CuFe2O4 in R3m by r2SCAN -> mass per unit volume 5.44 g/cm^3, E_coh per atom 4.85 eV atom⁻¹ [experimental value: CuFe2O4 (phase not stated): density = 5.42 g/cm³ (X-ray density)]
tetragonal MnBaCs₄Se₄ in I-4 by PBE -> mass per unit volume 4.18 g/cm^3, energy relative to the most stable decomposition products 121 meV/atom, E_coh per atom 3.02 eV atom⁻¹
monoclinic MoCsF₄ in C2 by r2SCAN -> mass per unit volume 4.03 g/cm^3, E_coh per atom 4.40 eV atom⁻¹
tetragonal TlKI₂ in P4/mmm by r2SCAN+rVV10 -> mass per unit volume 5.53 g/cm^3, energy relative to the most stable decomposition products 25 meV/atom, E_coh per atom 2.71 eV atom⁻¹
tetragonal TlOs₂P₂ in I4/mmm by r2SCAN+rVV10 -> mass per unit volume 10.58 g/cm^3, energy relative to the most stable decomposition products 285 meV/atom, E_coh per atom 5.41 eV atom⁻¹, density of states at the Fermi level 0.50 per eV per atom
Na2SnBi in P4/mmm by PBEsol -> mass per unit volume 5.81 g/cm^3, density of states at the Fermi level 0.43 per eV per atom
tetragonal ScPbO₂F in P4mm by r2SCAN -> mass per unit volume 6.90 g/cm^3, energy relative to the most stable decomposition products 29 meV/atom, E_coh per atom 5.60 eV atom⁻¹
rhombohedral scandium oxyhydroxide (ScO(OH)) in R3m by r2SCAN+rVV10 -> mass per unit volume 3.11 g/cm^3, energy relative to the most stable decomposition products 45 meV/atom [experimental value: ScO(OH) (orthorhombic, Cmcm): density = 3020 kg/m³]
cubic Al₂RuCo in Fm-3m by r2SCAN -> mass per unit volume 7.21 g/cm^3, energy relative to the most stable decomposition products -16 meV/atom, E_coh per atom 5.19 eV atom⁻¹, density of states at the Fermi level 0.32 per eV per atom
tetragonal RhTi₂ in I4/mcm by r2SCAN -> mass per unit volume 6.63 g/cm^3, energy relative to the most stable decomposition products 166 meV/atom, E_coh per atom 5.44 eV atom⁻¹, density of states at the Fermi level 0.61 per eV per atom [experimental value: RhTi2 (phase not stated): density = 6.76 g/cm³]
perovskite calcium metaplumbate by r2SCAN -> mass per unit volume 7.17 g/cm^3, energy relative to the most stable decomposition products 17 meV/atom, E_coh per atom 4.63 eV atom⁻¹
orthorhombic GaCo₂Sr₂C in Immm by r2SCAN -> mass per unit volume 5.20 g/cm^3, energy relative to the most stable decomposition products 87 meV/atom, E_coh per atom 4.04 eV atom⁻¹, density of states at the Fermi level 0.39 per eV per atom